## ordered Y₃AsTe₁.₅S₀.₅ [C2/m, #12]
r²SCAN+rVV10 results
centroid of the occupied Te 5s PDOS (E_F = 0): -12.52 eV
tellurium 5p occupation number per atom: 4.6
centroid of the occupied Te 5p PDOS (E_F = 0): -4.13 eV
sulfur 3p occupation number per atom: 4.6
centroid of the occupied S 3p PDOS (E_F = 0): -5.59 eV

## La₈P₃NTe₄ [R-3m, #166]
r²SCAN+rVV10 results
calculated bandgap energy: 0.0 eV

## BaSrCu2As2 [P-3m1]
r²SCAN results
atomic volume: 24 Å³ per atom

## largely disordered Ba₃Ru/a-HfO₂, with 2 interfacial O atoms per nm²
r²SCAN results
remark: a learned potential made the glass
workfunction of the detached gate metal: 2.527 eV
rigid work of separation: 2.767 J m-2

## RbBe₂AsH₂ [Cmcm, #63]
HSE06 results
calculated smallest direct gap: 3.23 eV
calculated band gap with SOC: 3.07 eV

## Sn (100) deposited on rock salt-structured SrO (001)
r²SCAN+rVV10 results
interface distance d_int: 2.96 Å

## La₃Sc(BO₃)₄ [P-1, #2]
r²SCAN results
formation energy per atom: -3.3 eV per atom

## CrSnS3 [R-3]
r²SCAN+rVV10 results
maximum spin moment within an atomic sphere: 2.75 Bohr magnetons